Simulation summary

[HSE06, with r²SCAN's spin-orbit correction] ternary skutterudite Ge3Ir2Se3, wavelength: 470, thickness: 500, diameter: 20, bias: 1.2, gap: HSE06, bands: semilocal: computed photodiode band gap = 1.44 eV